DFT results

Crystal & Space group & Theory & Remark & Result \\
\hline
Pt2S3 & R-3m & r²SCAN + spin-orbit coupling & The undoped crystal's own electrons and holes change the coefficient by 10 μV/K or more up to 10²¹ per cm³ at 300 K, up to 10²¹ at 600 K and up to 10²¹ at 900 K, and the second set's often at heavier doping and lower temperature too. Those values hang on the overlap, and on giving electrons and holes the same relaxation time. r2SCAN can close a real gap. HSE06 gives these bands no gap & undoped Seebeck coefficient at 300 K 9 μV K⁻¹; undoped Seebeck coefficient at 600 K 18 μV K⁻¹; undoped Seebeck coefficient at 900 K 26 μV K⁻¹ \\
RhSnTe & P21/c & r²SCAN + spin-orbit coupling & The undoped crystal's own electrons and holes change the coefficient by 10 μV/K or more up to 10¹⁸ per cm³ at 300 K, up to 10¹⁹ at 600 K and up to 10²⁰ at 900 K, and the second set's often at heavier doping and lower temperature too. Those values hang on the gap, and on giving electrons and holes the same relaxation time. r2SCAN usually makes a gap too narrow. HSE06 gives these bands a gap of 0.49 eV & undoped Seebeck coefficient at 300 K 72 μV K⁻¹; undoped Seebeck coefficient at 600 K 33 μV K⁻¹; undoped Seebeck coefficient at 900 K 18 μV K⁻¹ \\
barium bismuth oxide BaBi₂O₅ & No. 63 & HSE06 + spin-orbit coupling & - & undoped Seebeck coefficient at 300 K -9 μV K⁻¹; undoped Seebeck coefficient at 600 K -8 μV K⁻¹; undoped Seebeck coefficient at 900 K -8 μV K⁻¹ \\
mercury zinc telluride HgZnTe₂ & No. 31 & HSE06 + spin-orbit coupling & - & intrinsic a-axis thermopower at 600 K -283 μV K⁻¹; intrinsic a-axis thermopower at 900 K -224 μV K⁻¹; intrinsic b-axis thermopower at 600 K -516 μV K⁻¹; intrinsic b-axis thermopower at 900 K -359 μV K⁻¹; Seebeck coefficient S_c of the undoped material at 600 K -550 μV K⁻¹; Seebeck coefficient S_c of the undoped material at 900 K -359 μV K⁻¹ \\
barium silver hafnium selenide Ba₂Ag₂HfSe₅ & No. 12 & HSE06 + spin-orbit coupling & - & undoped Seebeck coefficient at 600 K -30 μV K⁻¹; undoped Seebeck coefficient at 900 K -78 μV K⁻¹ \\
LaSe₂ (lanthanum diselenide) & No. 14 & HSE06 + spin-orbit coupling & - & S (undoped, highest-σ direction, 600 K) 380 μV K⁻¹; S (undoped, highest-σ direction, 900 K) 294 μV K⁻¹; 600 K undoped thermopower along the axis of second-highest σ 166 μV K⁻¹; 900 K undoped thermopower along the axis of second-highest σ 143 μV K⁻¹; intrinsic Seebeck coefficient along the least conductive principal axis at 600 K -623 μV K⁻¹; intrinsic Seebeck coefficient along the least conductive principal axis at 900 K -459 μV K⁻¹ \\
CaCdGe & P-62m & HSE06 + spin-orbit coupling & - & undoped Seebeck coefficient at 300 K -8 μV K⁻¹; undoped Seebeck coefficient at 600 K -49 μV K⁻¹; undoped Seebeck coefficient at 900 K -71 μV K⁻¹ \\
Sb₂S₃ (antimony(III) sulfide) & No. 166 & r²SCAN + spin-orbit coupling & The undoped crystal's own electrons and holes change the coefficient by 10 μV/K or more up to 10¹⁸ per cm³ at 600 K and up to 10¹⁹ at 900 K, and the second set's often at heavier doping and lower temperature too. Those values hang on the gap, and on giving electrons and holes the same relaxation time. r2SCAN usually makes a gap too narrow. HSE06 gives these bands a gap of 0.70 eV & undoped Seebeck coefficient at 300 K -304 μV K⁻¹; undoped Seebeck coefficient at 600 K -88 μV K⁻¹; undoped Seebeck coefficient at 900 K -36 μV K⁻¹ \\
barium strontium telluride Ba₂SrTe₃ & No. 164 & r²SCAN + spin-orbit coupling & - & intrinsic a-axis thermopower at 900 K -319 μV K⁻¹ \\